[r2SCAN+U] NiInAlO4 (space group Imma, orthorhombic): unit cell volume = 302.1 Å³, number of formula units Z = 4
[r2SCAN+rVV10] KGaAl2SnP4 (space group P63mc): volume of the conventional unit cell = 411.7 Å³, number of atoms in the cell = 18, volume per atom = 22.87 Å³
[r2SCAN+rVV10] NbNi2P2 (space group P-3m1, trigonal): volume of the unit cell (Z = 1) = 66.90 Å³, volume per atom = 13.38 Å³
[r2SCAN meta-GGA] MgCoGa2 (space group I4/mmm, tetragonal): conventional cell volume = 114.1 Å³, number of atoms in the cell = 8, volume per atom = 14.26 Å³
[DFT (PBEsol)] Ca3Ag3As2Sb (space group P-62m, hexagonal): unit-cell volume = 194.5 Å³, number of atoms in the cell = 9
[MACE-MPA-0 (machine-learned potential)] SrCaAlTaO6 (space group F-43m, cubic): unit cell volume = 475.6 Å³, number of atoms in the cell = 40, volume per atom = 11.89 Å³
[DFT (PBEsol)] NbTaMo2 (space group Cmmm, orthorhombic): conventional cell volume = 130.6 Å³, number of formula units Z = 2, volume per atom = 16.32 Å³
[r2SCAN+rVV10] Li2CuTaSe4 (space group P-42m, tetragonal): unit cell volume = 212.8 Å³, number of atoms in the cell = 8
[PET-OMAD-S (machine-learned potential)] Ga2AlSbAs2 (space group I-4m2): unit cell volume (12 atoms) = 295.5 Å³
[r2SCAN meta-GGA] MnIr3 (space group P63/mmc) (remark: not the ground state): unit-cell volume = 112.1 Å³, number of formula units Z = 2
[PET-OMat-S+D3(BJ) (machine-learned potential)] Sc2In2GaN5 (space group C2/m, monoclinic): unit cell volume = 230.7 Å³, number of formula units Z = 2, volume per atom = 11.53 Å³
[PET-OMat-S (machine-learned potential)] V6Ni3Pt (space group Amm2, orthorhombic): cell volume V = 254.0 Å³, number of atoms in the cell = 20, volume per atom = 12.70 Å³
[r2SCAN meta-GGA] IrPt3Sb8 (space group R-3, rhombohedral): volume of the conventional unit cell (hexagonal axes, Z = 3) = 820.1 Å³
[r2SCAN meta-GGA] ScTiSi2 (space group Amm2): unit cell volume = 130.8 Å³, number of formula units Z = 2, volume per atom = 16.35 Å³
[DFT-LDA] rock-salt NbC: cell volume V = 86.11 Å³, number of formula units Z = 4, volume per atom = 10.76 Å³
[r2SCAN meta-GGA] MnPdBe (space group P4/mmm): cell volume (Z = 2) = 73.86 Å³
[r2SCAN meta-GGA] BaRuSbO6 (space group P312): unit cell volume (9 atoms) = 139.3 Å³
[HSE06 hybrid DFT] LaSb2O4Br (space group P4/mmm, tetragonal): volume of the unit cell = 138.1 Å³, number of formula units Z = 1
[r2SCAN meta-GGA] Ti11O18 (space group P1): unit cell volume = 305.1 Å³, number of atoms in the cell = 29, volume per atom = 10.52 Å³
[r2SCAN+U] Ti2SiO5 (space group I4_1/amd, tetragonal): unit cell volume (32 atoms) = 376.0 Å³
[DFT (PBEsol)] MgLaAuGa (space group F-43m, cubic): unit cell volume (16 atoms) = 352.6 Å³
[r2SCAN meta-GGA] YGa3Ge (space group C2/m, monoclinic): unit cell volume (40 atoms) = 784.8 Å³
[r2SCAN meta-GGA] Zr4NiGe (space group I422): conventional cell volume = 231.2 Å³, number of atoms in the cell = 12, volume per atom = 19.27 Å³
[GFN1-xTB (tight binding)] HfZrSi4N8 (space group Pm, monoclinic): volume of the unit cell = 180.6 Å³, number of formula units Z = 1, volume per atom = 12.90 Å³